Calculated properties

crystal & symmetry & functional & refractive index for 589 nm light polarised normal to the c axis & refractive index n in the crystallographic c direction at λ = 589 nm \\
\hline
AcCuCl4 & I41/a & r²SCAN+rVV10 shifted to the HSE06 gap & 1.92 & 1.90 \\